Simulation summary

* Fe5Zn2Ga (I4/mmm): r2SCAN states at the Fermi level per eV per atom of its element (Fe 3d) 0.50, states at the Fermi level per eV per atom of its element (Zn 3d) 0.010, states at the Fermi level per eV per atom of its element (Ga 4s) 0.038, states at the Fermi level per eV per atom of its element (Ga 4p) 0.24
* Ag12Al3Sn (P4/mmm): r2SCAN states at the Fermi level per eV per atom of its element (Ag 4d) 0.055, states at the Fermi level per eV per atom of its element (Al 3p) 0.59, states at the Fermi level per eV per atom of its element (Sn 5s) 0.098, states at the Fermi level per eV per atom of its element (Sn 5p) 0.66
* Li2Au (Pnma, #62): r2SCAN states at the Fermi level per eV per atom of its element (Au 5d) 0.043
* LaYAgAl (F-43m): r2SCAN states at the Fermi level per eV per atom of its element (La 5d) 1.31, states at the Fermi level per eV per atom of its element (La 4f) 0.078, states at the Fermi level per eV per atom of its element (Y 4d) 1.28, states at the Fermi level per eV per atom of its element (Ag 4d) 0.13, states at the Fermi level per eV per atom of its element (Al 3p) 0.24
* La3Ir4Ga7 (C2/m, #12): r2SCAN states at the Fermi level per eV per atom of its element (La 5d) 0.46, states at the Fermi level per eV per atom of its element (La 4f) 0.081, states at the Fermi level per eV per atom of its element (Ir 5d) 0.48, states at the Fermi level per eV per atom of its element (Ga 4s) 0.051, states at the Fermi level per eV per atom of its element (Ga 4p) 0.32
* MgRh2Ga (P4/mmm, #123): r2SCAN states at the Fermi level per eV per atom of its element (Rh 4d) 0.40, states at the Fermi level per eV per atom of its element (Ga 4s) 0.024, states at the Fermi level per eV per atom of its element (Ga 4p) 0.17
* Hf2TiNi2Pd2As4 (Pm, #6): r2SCAN states at the Fermi level per eV per atom of its element (Hf 5d) 0.18, states at the Fermi level per eV per atom of its element (Ti 3d) 0.39, states at the Fermi level per eV per atom of its element (Ni 3d) 0.16, states at the Fermi level per eV per atom of its element (Pd 4d) 0.072, states at the Fermi level per eV per atom of its element (As 4s) 0.005, states at the Fermi level per eV per atom of its element (As 4p) 0.067
* TiNbGe (P-62m): r2SCAN states at the Fermi level per eV per atom of its element (Ti 3d) 0.93, states at the Fermi level per eV per atom of its element (Nb 4d) 0.58, states at the Fermi level per eV per atom of its element (Ge 4s) 0.006, states at the Fermi level per eV per atom of its element (Ge 4p) 0.067